Calculated properties

Rh2Al3 [I4/mmm, no. 139]
functional: PBEsol+DMFT
Sommerfeld constant: 7.185 mJ/(mol K²)

PtNi4 [I4/m], +1.6% biaxial strain in the (001) plane
functional: PBEsol+DMFT
Sommerfeld constant: 66.85 mJ/(mol K²)

TaCo4Al5 [P4/mmm, no. 123]
functional: PBEsol+DMFT
Sommerfeld constant: 12.21 mJ/(mol K²)

VO [R-3m, no. 166]
functional: PBEsol+DMFT
Sommerfeld constant: 6.272 mJ/(mol K²)

LaCoP [I41md], -0.8% biaxial strain in the (001) plane
functional: PBEsol+DMFT
Sommerfeld constant: 11.256 mJ/(mol K²)

CoCuAuNi2 [P4mm, no. 99]
functional: PBEsol+DMFT
Sommerfeld constant: 88.40 mJ/(mol K²)

VS2 [P42/mnm, no. 136], +2.25% shear deformation between [001] and [110]
functional: PBEsol+DMFT
Sommerfeld constant: 9.387 mJ/(mol K²)

CaNi2Si [P63/mmc]
functional: PBEsol+DMFT
Sommerfeld constant: 5.988 mJ/(mol K²)

VTe2 [P63mc, no. 186], at p = 2 GPa
functional: PBEsol+DMFT
Sommerfeld constant: 13.647 mJ/(mol K²)

L12 Ni3Co [Pm-3m]
functional: PBEsol+DMFT
Sommerfeld constant: 112.48 mJ/(mol K²)

CrFeSe2 [P-4m2, no. 115]
functional: PBEsol+DMFT
remark: not the ground state
Sommerfeld constant: 114.28 mJ/(mol K²)

Ti2Cr3Mo [R-3m, no. 166]
functional: PBEsol+DMFT
Sommerfeld constant: 9.876 mJ/(mol K²)